| formula | method | remark | result |
|---|---|---|---|
| RuAl(100)/Cs₂TeBr₆(100) interface | r²SCAN+rVV10 | this method failed a lab check: work of separation | W_sep 0.55 J/m^2 |
| Ni₂Ge(101)/MnF₂(110) interface | r²SCAN+rVV10 | this method failed a lab check: work of separation | W_sep 0.651 J/m^2 |
| HfO₂(100) (polar orthorhombic hafnia structure)–Cu(111) interface | r²SCAN+rVV10 | this method failed a lab check: a work of adhesion's change between two substrates | W_sep 0.97 J/m^2; W_adh (upper limit 2 × metal surface energy) 0.97 J/m^2; wetting angle 118 degrees |
| Pt(100)/Sc₂S₃(111) interface | r²SCAN+rVV10 | this method failed a lab check: work of separation | W_sep 2.04 J/m^2 |
| BL Ag₂IF(H₂O) | r²SCAN+rVV10 | - | work of separation W_sep 0.569 J/m^2; shear stiffness 26.0 GPa/nm; gap between the layers' outermost nuclei 0.514 Å |
| ThOS(001)/InP(100) interface, coincidence cell 2 | r²SCAN+rVV10 | - | W_sep 1.17 J/m^2; minimum interfacial distance 2.70 Å; interfacial dipole energy 0.381 eV |
| P63/mcm Hf5Al3N(10-10) on P21/c Ca3WO6(010) | r²SCAN+rVV10 | this method failed a lab check: work of separation | W_sep 2.14 J/m^2 |
| TaN-terminated Ta₂N(10−11) (ε-Fe2N structure)–Ag(001) interface | r²SCAN+rVV10 | - | W_sep 1.94 J/m^2; W_adh (upper limit 2 × metal surface energy) 1.94 J/m^2; wetting angle 60.1 degrees; equilibrium interfacial distance d0 2.11 Å |
| AlP(100)/PtS(101) interface | r²SCAN+rVV10 | - | W_sep 1.89 J/m^2; minimum interfacial distance 2.09 Å; interfacial dipole energy 0.31 eV |
| Pnma YAlO3(001) on Fd-3m Si(110) | r²SCAN+rVV10 | - | W_sep 2.16 J/m^2; minimum interfacial distance 1.77 Å; interfacial dipole energy -2.59 eV |
| TlInSe₂(211)/LiRhO₂(10-14) interface | r²SCAN+rVV10 | - | W_sep 1.04 J/m^2; minimum interfacial distance 2.14 Å; interfacial dipole energy 0.0391 eV |
| Sc₂O₃(110)/BeS(110) interface | r²SCAN+rVV10 | - | W_sep 1.89 J/m^2; minimum interfacial distance 1.57 Å; interfacial dipole energy -2.78 eV |
| Pnma ZrPtGe(001) on P63/mmc Ti(0001) | r²SCAN+rVV10 | - | W_sep 4.44 J/m^2; minimum interfacial distance 2.47 Å; contact potential difference Φ(ZrPtGe) − Φ(Ti) -0.19 eV |
| Ta₂N(0001)/YbIn(111) interface | r²SCAN+rVV10 | - | W_sep 2.95 J/m^2; minimum interfacial distance 2.97 Å; contact potential difference Φ(Ta₂N) − Φ(YbIn) 0.63 eV |
| NaF(001) (rock salt structure)–Cr(110) interface | r²SCAN+rVV10 | this method failed a lab check: a work of adhesion's change between two substrates | W_sep 0.41 J/m^2; W_adh (upper limit 2 × metal surface energy) 0.41 J/m^2; wetting angle 150 degrees |
| Fm-3m TiN(100) on Fm-3m Rb2Te(111) | r²SCAN+rVV10 | this method failed a lab check: work of separation | W_sep 0.299 J/m^2 |
| Ba₃P₄(010)/CaPtO₃(010) interface | r²SCAN+rVV10 | - | W_sep 2.70 J/m^2; minimum interfacial distance 1.70 Å; interfacial dipole energy -4.45 eV |
| InAs(100)/LaP(100) interface | r²SCAN+rVV10 | - | W_sep 1.39 J/m^2; minimum interfacial distance 2.28 Å; interfacial dipole energy 2.18 eV |
| AgCoO₂(0001)/Cu₂CdSnS₄(103) interface | r²SCAN+rVV10 | - | W_sep 1.47 J/m^2; minimum interfacial distance 2.44 Å; interfacial dipole energy -0.33 eV |
| DyH₂(111)/Mo₂GaC(0001) interface, coincidence cell 2 | r²SCAN+rVV10 | - | W_sep 3.02 J/m^2; minimum interfacial distance 1.86 Å; contact potential difference Φ(DyH₂) − Φ(Mo₂GaC) -1.63 eV |
| CaS(100)/TmOI(001) interface | r²SCAN+rVV10 | - | W_sep 0.351 J/m^2; minimum interfacial distance 3.47 Å; interfacial dipole energy 0.452 eV |
| Ta-terminated Ta₂B(001) (CuAl2 structure)–K(110) interface | r²SCAN+rVV10 | - | W_sep 1.26 J/m^2; W_adh (upper limit 2 × metal surface energy) 0.26 J/m^2; wetting angle 0 degrees; equilibrium interfacial distance d0 3.21 Å |
| PdCoO₂(01-12)/Mo₂C(101) interface | r²SCAN+rVV10 | - | W_sep 2.92 J/m^2; minimum interfacial distance 1.94 Å; contact potential difference Φ(PdCoO₂) − Φ(Mo₂C) 0.66 eV |
| Ca₄Sb₂O(001)/BaNiO₃(11-20) interface | r²SCAN+rVV10 | - | W_sep 1.34 J/m^2; minimum interfacial distance 2.07 Å; interfacial dipole energy -0.35 eV |
| ZrN(100)/PbSe(100) interface | r²SCAN+rVV10 | this method failed a lab check: work of separation | W_sep 0.96 J/m^2 |
| SrPd₂(100)/ThP(100) interface | r²SCAN+rVV10 | - | W_sep 2.00 J/m^2; minimum interfacial distance 2.42 Å; contact potential difference Φ(SrPd₂) − Φ(ThP) 0.981 eV |
| RbHoSe₂(0001)/hexagonal CdSe(10-10) interface | r²SCAN+rVV10 | - | W_sep 0.29 J/m^2; minimum interfacial distance 3.62 Å; interfacial dipole energy -2.54 eV |
| V-terminated V₃Si(111) (A15 structure)–Sb(0001) interface | r²SCAN+rVV10 | - | W_sep 2.50 J/m^2; W_adh (upper limit 2 × metal surface energy) 0.60 J/m^2; wetting angle 0 degrees; equilibrium interfacial distance d0 1.41 Å |
| Cu₂CdSnS₄(001)/La₃TaO₇(100) interface | r²SCAN+rVV10 | - | W_sep 1.10 J/m^2; minimum interfacial distance 1.93 Å; interfacial dipole energy 3.27 eV |
| P-3m1 Sc2C(0001) on P63/mmc SrCuAs(0001) | r²SCAN+rVV10 | this method failed a lab check: work of separation | W_sep 0.808 J/m^2 |
| Fdd2 PtF4(110) on R-3m Th3N4(0001) | r²SCAN+rVV10 | - | W_sep 3.72 J/m^2; minimum interfacial distance 2.00 Å; interfacial dipole energy 2.98 eV |
| Rb₂S(110)/orthorhombic CsPbBr₃(010) interface | r²SCAN+rVV10 | - | W_sep 0.779 J/m^2; minimum interfacial distance 2.54 Å; interfacial dipole energy -1.94 eV |